DFT results

DFT (LDA) predicts that Ga5N6Y (P-3m1) has a conventional cell volume (12 atoms) of 120.7 Å³.
DFT-PBEsol predicts that Ga2InO6Y (P-3m1) has a cell volume V of 119.3 Å³, a number of atoms in the cell of 10 and a volume per atom of 11.93 Å³.
DFT-r2SCAN predicts that inverse Heusler AlCoFe2 has a volume of the conventional unit cell of 185.9 Å³, a number of atoms in the cell of 16 and a volume per atom of 11.62 Å³.
DFT-HSE06 predicts that CuGa3Y2Zn4 (P-4m2) has a unit cell volume (10 atoms) of 180.5 Å³ and a volume per atom of 18.05 Å³.